Computed values

Crystal  Space group  Functional  Harmonic Cv(298 K) from PBEsol [J/(mol K)]
Mg₃MnO₄  I4/mmm  PBEsol, harmonic, at constant volume  157.6